Calculated properties

Crystal, Space group, Theory, DOS at the Fermi level [per eV per atom]
La2PdAu3Si4, P-4m2, DFT (r2SCAN), 0.41
La8IrGa3, P63mc, DFT (r2SCAN), 0.53
monoclinic NiPdGe2, "P21/m, No. 11", DFT (r2SCAN), 0.35
tetragonal Ca2PtAu3Ga4, "P-4m2, No. 115", DFT (r2SCAN), 0.38
cubic MnCoPtZn, "F-43m, No. 216", DFT (r2SCAN), 0.31
orthorhombic MgZrAgIn, "Pmmm, No. 47", DFT (r2SCAN), 0.55
LiPrSn2, Cmcm, DFT (r2SCAN), 0.26
TaMnCo, Imma, DFT (r2SCAN), 0.68
tetragonal YHfRh2, "P4/mmm, No. 123", DFT (r2SCAN), 0.64
tetragonal Ba2Ag3In4Ga, "P-4m2, No. 115", DFT (r2SCAN), 0.50
Ca4Zn3Ga5, Pm, DFT (r2SCAN), 0.34
monoclinic La2Ni2Cu3, "C2/m, No. 12", DFT (r2SCAN), 0.56
orthorhombic Mg2Pt5In, "Pbam, No. 55", DFT (r2SCAN), 0.36
orthorhombic Sc2HfCuAu2Zn3, "Amm2, No. 38", DFT (r2SCAN), 0.64
orthorhombic La3Ir4P4, "Immm, No. 71", DFT (r2SCAN), 0.34
tetragonal LaNi2Si2, "P4/nmm, No. 129", DFT (r2SCAN), 0.64